Calculated properties

According to DFT-r2SCAN, YBi2O4Cl (space group P4/mmm) has a B/G of 1.90, a longitudinal speed of sound of 4.19 km/s, a transverse speed of sound of 2.33 km/s, a mean acoustic wave velocity of 2.59 km/s, a Debye characteristic temperature of 302 K and a glass limit of κ_lat of 0.75 W/m-K.

According to DFT-r2SCAN, Sr3Ir2In3 (space group Cmcm) (remark: metallic, and in good metals electrons carry most of the heat) has a B/G of 2.83, a longitudinal speed of sound of 3.18 km/s, a transverse speed of sound of 1.56 km/s, a mean acoustic wave velocity of 1.75 km/s, a Debye characteristic temperature of 173 K and a glass limit of κ_lat of 0.39 W/m-K.